First-principles data

DFT-r2SCAN gives Ag6 Se2 Te1 in C2/c an average Bader volume of Ag of 19.7 Å^3, an average Bader volume of Te of 31.8 Å^3 and an average Bader volume of Se of 24.2 Å^3.

DFT-r2SCAN predicts that Ni1 Ru1 Zr4 in I422 has an average Bader volume of Zr of 18.0 Å^3, an average Bader volume of Ni of 19.6 Å^3 and an average Bader volume of Ru of 24.4 Å^3.

DFT-r2SCAN predicts that Hf1 Ir3 Sc2 in P4/mmm has an average Bader volume of Sc of 9.7 Å^3, an average Bader volume of Hf of 11.9 Å^3 and an average Bader volume of Ir of 23.5 Å^3.

r2SCAN+rVV10 predicts that Au2 Pd1 Te4 in Imma has an average Bader volume of Pd of 17.9 Å^3, an average Bader volume of Au of 25.9 Å^3 and an average Bader volume of Te of 30.1 Å^3.